PET-OMAD-S (machine-learned potential) gives Hg4CdS5 in I-4m2 a conventional cell volume (20 atoms) of 504.0 Å³ and a volume per atom of 25.20 Å³.